Calculated properties

Y2NiPtO6 (space group P2_1/c, no. 14) | DFT-PBE | net magnetic moment μ 0.20 Bohr magnetons per atom
AgCuI2 (space group P21/m), sheet, 1 layer | PBE+D3(BJ) | cleavage energy Ecl 0.34 J/m²